Calculated properties

Hf$_2$N [P$\bar{3}$m1] by DFT-r2SCAN => elastic tensor component C$_{11}$ 376 GPa, elastic tensor component C$_{12}$ 77.1 GPa, elastic tensor component C$_{13}$ 105 GPa, elastic tensor component C$_{33}$ 371 GPa, elastic tensor component C$_{44}$ 86.9 GPa, elastic tensor component C$_{14}$ -37.4 GPa